compound; symmetry; method; result
MoTeSe; P2₁/m, No. 11; r²SCAN+D4; "volume of the conventional unit cell 144.4 Å³; number of atoms in the cell 6"
BaPtGe₃; I4mm, No. 107; GGA-PBEsol; cell volume V (Z = 2) 210.9 Å³
Ga₃Al₂PSb₄; Imm2, No. 44; GGA-PBEsol; "volume of the conventional unit cell 539.5 Å³; number of atoms in the cell 20"
Cu5FeO4; Aea2; PBE+U; "unit-cell volume 509.6 Å³; number of atoms in the cell 40"
HfVGe4; C2/m; PET-OMat-S (machine-learned potential); "cell volume V 198.5 Å³; number of atoms in the cell 12"
3R-LiTiS₂; -; r²SCAN; "cell volume V (hexagonal axes) 195.0 Å³; number of atoms in the cell 12"
SrAsH; R3m; MACE-MPA-0 (machine-learned potential); unit cell volume (hexagonal axes, Z = 3) 203.0 Å³
CdHgSSe; Ima2, No. 46; Stillinger-Weber (force field); "conventional cell volume 845.1 Å³; number of formula units Z 8"